r2SCAN meta-GGA run on MnRh2Al8 (space group #71) finished: shear modulus = 70.4 GPa, Young's modulus = 179 GPa, Poisson ratio = 0.27, density = 4.88 g/cm³, hydrostatic bulk modulus = 130 GPa, universal anisotropy index = 1.3
r2SCAN meta-GGA run on SrIrAuGa2 (space group #129) finished: shear modulus = 21.1 GPa, Young's modulus = 59.1 GPa, Poisson ratio = 0.40, density = 10.1 g/cm³, hydrostatic bulk modulus = 98.4 GPa, universal anisotropy index = 1.9